Computed values

vdW-DF-C09 run on Ni4In3Sn2Sb [P3m1] finished: volume of the conventional unit cell = 186.2 Å³, number of atoms in the cell = 10